DFT results

compound  symmetry  theory  isochoric heat capacity CV at T = 50 K [J/(mol K)]  isochoric heat capacity CV at T = 100 K [J/(mol K)]  isochoric heat capacity CV at T = 200 K [J/(mol K)]  isochoric heat capacity CV at T = 298 K [J/(mol K)]  isochoric heat capacity CV at T = 600 K [J/(mol K)]  isochoric heat capacity CV at T = 1000 K [J/(mol K)]
Cu₂InAlTe₄  I4̄2m  r2SCAN+rVV10  82.4  142.4  180.0  190.4  196.8  198.4